Simulation summary

At the r²SCAN+U level, perovskite dysprosium orthogallate shows a cell volume V (20 atoms) of 218.6 Å³ and a volume per atom of 10.93 Å³.
According to HSE06, RuTi2 (I4/mmm) has a unit cell volume (Z = 2) of 90.26 Å³.
At the r²SCAN level, InGaF4 (C2/c) shows a cell volume V of 374.6 Å³ and a number of formula units Z of 4.
According to optB86b-vdW, YPd2Al (P63/mmc) has a conventional cell volume (Z = 2) of 148.5 Å³.
At the PBEsol level, CoPtCu5 (Cm) shows a volume of the conventional unit cell of 166.0 Å³, a number of formula units Z of 2 and a volume per atom of 11.85 Å³.
At the r²SCAN level, Ca2ScTaO6 (P-1) shows a volume of the unit cell (Z = 4) of 489.6 Å³ and a volume per atom of 12.24 Å³.
According to HISS+SOC, TaNb3AsN3 (Pmm2) has a volume of the conventional unit cell of 97.77 Å³ and a number of formula units Z of 1.
At the r²SCAN level, Na2BaUOS4 (Immm) shows a unit-cell volume of 430.6 Å³ and a number of formula units Z of 2.
According to r²SCAN+rVV10, Mg2PtO4 (Imma) has a unit cell volume of 307.2 Å³, a number of atoms in the cell of 28 and a volume per atom of 10.97 Å³.
According to PBE, G-phase Hf6Ni16Ge7 has a volume of the unit cell (Z = 4) of 1558 Å³.
At the vdW-DF-cx level, Sc6In2N (Fm-3m) shows a volume of the conventional unit cell (Z = 4) of 707.5 Å³ and a volume per atom of 19.65 Å³.
According to PET-OMat-S (machine-learned potential), Co4As3PS4 (Cm) has a unit cell volume (Z = 2) of 351.1 Å³.